Calculated properties

Calculations on Mg16Zn16SeS31 [Imm2] with r2SCANh yield a total magnetic moment of 0.00 μB per formula unit.

Calculations on the iron zinc titanium oxide FeZnTi2O6 [R3] with HSE (remark: another spin order may be lower) yield a total magnetic moment of 4.0 μB per formula unit.